Computed values

Compound, Space group, Case, Method, Result
C14H16N2O3S, Pc, -, r²SCAN+rVV10 shifted to the HSE06 gap, refractive index at 589 nm at 21° to the c axis 1.65; refractive index n_b at 589 nm 1.76; refractive index n at 40° from [100] (λ = 589 nm) 2.39
Fe₄HfP₂, P4₂/mnm, (301) slab, r²SCAN, workfunction 4.3 eV